Pt2In [Fm-3m], at 15 GPa by RPA@r2SCAN => enthalpy relative to the P63/mmc phase 509.9 meV per atom